DFT results

Formula & Symmetry & Theory & Result \\
\hline
calcium magnesium fluoride (CaMgF4) & I4_1md & DFT-r2SCAN & unit cell volume (24 atoms) 318.2 Å³ \\
VRhIr & Cmcm & DFT-r2SCAN & unit cell volume (12 atoms) 163.6 Å³ \\